Computed values

Within r2SCAN, BiN in R3m is found to have a unit-cell volume (hexagonal axes, Z = 3) of 108.8 Å³ and a volume per atom of 18.13 Å³.

Within r2SCAN, ZnCuY₂Sb₂O₂ in P4̄m2 is found to have a unit-cell volume (Z = 1) of 152.3 Å³.

Within PBEsol, AgAu₃ in P6₃/mmc is found to have a unit-cell volume (Z = 2) of 135.2 Å³.

Within PET-OMat-S (machine-learned potential), AlPd in P2₁3 is found to have a unit-cell volume of 117.8 Å³, a number of atoms in the cell of 8 and a volume per atom of 14.72 Å³.

CrCu₂Se₄ in P4̄2m was studied in r2SCAN+rVV10, where its unit-cell volume (Z = 1) equals 156.0 Å³ and its volume per atom equals 22.28 Å³.

Within r2SCAN+rVV10, UIn₃Tl₃Se₈ in R3̄m is found to have a unit-cell volume (hexagonal axes) of 1283 Å³ and a number of formula units Z of 3.

Within PBEsol, zinc-blende CuCl in F-43m is found to have a unit-cell volume of 148.0 Å³ and a number of atoms in the cell of 8.

AuSiAs in R3m was studied in optB88-vdW, where its unit-cell volume (hexagonal axes) equals 210.4 Å³, its number of formula units Z equals 3 and its volume per atom equals 23.37 Å³.

Within r2SCAN+rVV10, PmCeCs₂Se₄ in P2/m is found to have a unit-cell volume of 274.5 Å³ and a number of formula units Z of 1.

Ni₂Y₈S in C2/m was studied in r2SCAN, where its unit-cell volume equals 594.0 Å³ and its number of formula units Z equals 2.

InScTe₃ in Cmc2₁ was studied in rVV10, where its unit-cell volume equals 676.9 Å³, its number of formula units Z equals 4 and its volume per atom equals 33.84 Å³.

Zr₃Te in I4̄ was studied in r2SCAN, where its unit-cell volume (32 atoms) equals 735.0 Å³ and its volume per atom equals 22.97 Å³.

Within PET-MAD-S 1.6 (machine-learned potential), InScY₂N₄ in Pmmm is found to have a unit-cell volume of 107.4 Å³, a number of atoms in the cell of 8 and a volume per atom of 13.42 Å³.

NiHgC₄N₄S₄ in I4̄ was studied in r2SCAN, where its unit-cell volume equals 584.9 Å³ and its number of formula units Z equals 2.

Within r2SCAN+rVV10, Be₄CdTe₅ in I4̄m2 is found to have a unit-cell volume of 491.4 Å³ and a number of formula units Z of 2.

Within rev-vdW-DF2, Zr5Pb3 in P63/mcm is found to have a unit-cell volume (16 atoms) of 374.1 Å³.

SnSeO5 in C2/c was studied in PBEsol, where its unit-cell volume (28 atoms) equals 404.0 Å³ and its volume per atom equals 14.43 Å³.

PtCa₈Ge₁₅O₄₀ in Pm was studied in r2SCANh, where its unit-cell volume (Z = 1) equals 690.6 Å³.

MgSc2Pt2 in Immm was studied in revTPSS, where its unit-cell volume (Z = 2) equals 186.6 Å³.

C₁₀H₂₀N₄O₆ in P2₁/c was studied in r2SCAN+rVV10, where its unit-cell volume (Z = 2) equals 648.0 Å³.

Ti₈W in I4/mmm was studied in PET-OMat-S (machine-learned potential), where its unit-cell volume equals 308.2 Å³ and its number of atoms in the cell equals 18.

alpha-strontium germanate was studied in r2SCAN, where its unit-cell volume equals 958.8 Å³ and its number of formula units Z equals 12.

Within r2SCAN-L, Mg4IrCu in I422 is found to have a unit-cell volume of 215.0 Å³ and a number of atoms in the cell of 12.

GaY₂P in Cmcm was studied in r2SCAN, where its unit-cell volume (16 atoms) equals 377.3 Å³.

Within r2SCAN, FeNiSi4 in P4/mmm is found to have a unit-cell volume of 76.44 Å³, a number of formula units Z of 1 and a volume per atom of 12.74 Å³.

diiron phosphide in Fm3̄m was studied in PBE, where its unit-cell volume (Z = 4) equals 143.7 Å³.

Within r2SCAN, AlGaCu₂S₄ in I4̄ is found to have a unit-cell volume of 295.5 Å³ and a number of formula units Z of 2.

Within SevenNet-l3i5 (machine-learned potential), GaAlP2 in Pmc21 is found to have a unit-cell volume of 167.0 Å³ and a number of formula units Z of 2.

Pd₃Se in Cmcm was studied in MACE-MPA-0 (machine-learned potential), where its unit-cell volume (16 atoms) equals 265.9 Å³.

Within PBEsol, Ag₂Pt₄Mg₂B in I4/mmm is found to have a unit-cell volume (18 atoms) of 270.0 Å³ and a volume per atom of 15.00 Å³.

α-germanium telluride in R3m was studied in MACE-MPA-0 (machine-learned potential), where its unit-cell volume (hexagonal axes, Z = 3) equals 171.5 Å³ and its volume per atom equals 28.59 Å³.

TaBiLi₂O₆ in R3̄ was studied in r2SCAN+rVV10, where its unit-cell volume (hexagonal axes) equals 693.6 Å³, its number of formula units Z equals 6 and its volume per atom equals 11.56 Å³.